Formula	Space group	Method	Average Bader volume of La [Å^3]	Average Bader volume of Cu [Å^3]	Average Bader volume of Al [Å^3]
La<sub>3</sub>Cu<sub>4</sub>Al<sub>2</sub>	C2/m	r²SCAN	24.7	20.8	17.2